Simulation summary

PuLiRb2Br6 (P2_1/c); r2SCAN+rVV10; sizes of spin moments (with spin-orbit coupling, Pu): 4.63 μB; net spin moment (with spin-orbit coupling): 4.86 μB per formula unit
U3CrLi4S8 (C2/m); r²SCAN; sizes of spin moments (with spin-orbit coupling, Cr): 3.53 μB; sizes of spin moments (with spin-orbit coupling, U): 2.17 μB; net spin moment (with spin-orbit coupling): 11.66 μB per formula unit
VTl2CsCl6 (R-3); r2SCAN+U+rVV10; sizes of spin moments (with spin-orbit coupling, V): 1.76 μB; net spin moment (with spin-orbit coupling): 2.00 μB per formula unit
Co2NpB6 (Immm); r²SCAN; sizes of spin moments (with spin-orbit coupling, Np): 2.87 μB